We ran BEEF-vdW on InGaAt6 (C2) and found that its cell volume per atom is 48 A^3/atom.

We ran r²SCAN+U shifted to the HSE06 gap on Ni₃Mo₂O₈(SeO₃) (P-1) and found that its n_∞ is 2.20, its ion-clamped dielectric constant is 4.83, its refractive index n (λ = 589 nm) is 2.28, its birefringence in the long-wavelength limit is 0.074, its birefringence Δn at 589 nm is 0.081 and its Abbe coefficient is 20.

We ran WC on Hf2Nb2CN (P3m1) (remark: doubtful: it includes the strain energy of another functional's geometry) and found that its E_form is -0.9 eV per atom.

We ran r2SCAN on InTa7O19 (P-6c2) (at 300 K) and found that its phonon frequency below which 50% of the heat is carried for a grain size of 100 nm is 87 cm⁻¹ and its phonon frequency below which 90% of the heat is carried for a grain size of 100 nm is 459 cm⁻¹.

We ran r²SCAN+rVV10 on W₃MoTe₆Se₂ (P-6m2) (remark: without LO-TO splitting) and found that its highest-frequency Γ mode without LO–TO splitting is 295 cm⁻¹.

We ran sX-LDA on CsAcSSe (R3m) and found that its calculated E_gap is 3.1 eV.

We ran r²SCAN+U shifted to the HSE06 gap on GaHfMoO6 (P42nm) and found that its n_∞ is 2.33, its ion-clamped dielectric constant is 5.44, its refractive index n (λ = 589 nm) is 2.49, its birefringence in the long-wavelength limit is 0.062, its birefringence Δn at 589 nm is 0.044 and its E_onset (direct absorption, α = 1/μm) is 2.36 eV.

When TaNb₆Al (Pm-3) is calculated with r2SCAN, the optical dielectric constant (real part, 633 nm) is -7.7 and the ε_2 at 633 nm is 31.

We ran r²SCAN+U on BiMgCo₃O₈ (R-3m) (at 600 K) and found that its κ_L along a is 11 W m-1 K-1, its lattice thermal conductivity along [010] is 11 W m-1 K-1 and its lattice thermal conductivity along the c axis is 7.4 W m-1 K-1.

We ran SevenNet-0 (machine-learned potential) on MgSbO₃ (R-3) and found that its frequency of the lowest Γ-point optical mode (negative values denote imaginary frequencies) is 106.2 cm⁻¹.

We ran r2SCAN on BaSr₃F₈ (Pm-3m) and found that its rms vibrational amplitude of barium along a single axis at T = 0 K is 0.036 angstrom, its rms vibrational amplitude of strontium along a single axis at T = 0 K is 0.040 angstrom and its rms vibrational amplitude of fluorine along a single axis at T = 0 K is 0.064 angstrom.

When HfZrNi₂Au₂Si₄ (P-4m2) (1 + 1 superlattice) is calculated with PBEsol, the E_form is -0.6 eV per atom.

When TiNbAl₂ (I-4m2) is calculated with r2SCAN, the magnitude of C_Q(Nb) is 86.6 MHz and the highest Nb NQR frequency is 14.4 MHz.

We ran r²SCAN with spin–orbit coupling on Ra₂GeF₈ (C2/m) and found that its valence-band spin splitting Δ_v is 0.00 meV, its linear spin-splitting coefficient for holes is 0.00 eV Å, its conduction-band spin splitting is 0.00 meV and its spin-splitting parameter α of the conduction band is 0.00 eV Å.

When the Ni₄H₃ (1 0 1) surface (I4/mmm) is calculated with r2SCAN, the γ_surf is 1.8 J m⁻².

We ran r2SCAN on BaRh₆Ge₄ (P-6m2) and found that its G is 74.4 GPa, its modulus of elasticity in tension is 195 GPa, its transverse contraction ratio is 0.31, its ρ is 9.79 g/cc, its K is 169 GPa and its universal anisotropy index A^U is 0.13.

When SrZrTaIr₂ (I-4m2) is calculated with r2SCAN, the mean atoms-in-molecules (AIM) charge on Sr is 1.35 e, the mean atoms-in-molecules (AIM) charge on Zr is 1.53 e, the mean atoms-in-molecules (AIM) charge on Ta is 1.11 e and the mean atoms-in-molecules (AIM) charge on Ir is -1.99 e.

When KIF₂ (P6₃/mmc) (-1.5% biaxial strain in the (10-10) plane) is calculated with r2SCAN, the frequency of the lowest Γ-point optical mode (negative values denote imaginary frequencies) is -36.14 cm⁻¹.

We ran r2SCAN on Nb₃VC₂P₂ (P3m1) and found that its V_zz(V) is 0.16 ×10²¹ V/m², its asymmetry parameter η of the V EFG tensor is 0.00, its magnitude of C_Q(V) is 0.195 MHz and its highest V NQR frequency is 0.042 MHz.

We ran r2SCAN on Ce7Rh3 (P63mc) and found that its μ_0M is 0.34 T and its spin polarization at E_F is 40 %.

We ran LDA on scheelite-type CaMoO₄ (+3% biaxial strain in the (110) plane) and found that its average high-frequency dielectric constant is 3.927 and its n_∞ (orientational average) is 1.982. In experiments on unstrained CaMoO4 (powellite, tetragonal, I41/a), the refractive index is 1.974 (at 589 nm).

We ran r2SCAN on Cu6Zn2Al (C2/m) and found that its ρλ figure of merit along the worst transport axis is 9.30 ×10⁻¹⁶ Ω m².

When NiCuSi (P6₃/mmc) is calculated with r2SCAN, the lightness (L*) is 77, the a* is -4, the CIELAB b* is 2 and the chroma (C*_ab) is 5.

We ran HSE06 on HfTi2AlB (P4/mmm) (on the lattice of HfTi2InB) and found that its frequency of the lowest Γ-point optical mode (negative values denote imaginary frequencies) is 156.7 cm⁻¹.

We ran r²SCAN+rVV10 on Sr₄Ni (Cmce) and found that its B_0 is 16 GPa.

When La₃Cu₂Zn₂Si₄ (Immm) is calculated with r2SCAN, the ε_2^inter(3 eV) is 16 and the ε_2^inter(5 eV) is 8.6.

When amorphous Ga23As37S40 is calculated with r²SCAN+rVV10 (remark: a learned potential made the glass; its conductivities tend to be high), the minimum thermal conductivity at room temperature (Cahill-Pohl model) is 0.45 W m-1 K-1, the Cahill minimum lattice thermal conductivity κ_min at high temperature is 0.47 W m-1 K-1, the longitudinal speed of sound is 3.35 km s⁻¹ and the transverse sound velocity is 1.86 km s⁻¹.

We ran r2SCAN on the (131) surface of SrNiCu4 (Cmmm) (no spin) and found that its work function is 3.4 eV.

We ran r2SCAN on Ti₅RuRh₄ (P4/mmm) and found that its bare intraband plasma frequency ħω_p is 5.08 eV, its unscreened plasma energy (minimum over polarisation directions) is 3.72 eV, its ħω of the lowest plasmon is 10.86 eV, its solar absorptance of an opaque sample is 44 %, its T_vis of a 10 nm film is 26 % and its width of the hyperbolic region is 0.00 eV.

We ran r2SCAN on Li₃NpV₂Se₆ (P-1) and found that its cell volume per atom is 20 A^3/atom.

When greenockite (CdS) is calculated with r²SCANh, the C33 is 94.5 GPa, the C44 is 15.2 GPa and the C66 is 16.5 GPa. In experiments on it, the C33 is 93.9 GPa (hexagonal (6mm), single crystal), the C44 is 15.04 GPa (hexagonal, single crystal, constant electric field) and the C66 is 16 GPa (wurtzite, single crystal, isothermal, static bending and torsion).

We ran r2SCAN on Sr2NiPt (Amm2) and found that its Ni 3d orbital occupancy per atom is 9.1, its normalized first moment of the occupied Ni 3d projected density of states about E_F is -1.26 eV, its Pt 5d orbital occupancy per atom is 9.4 and its normalized first moment of the occupied Pt 5d projected density of states about E_F is -3.17 eV.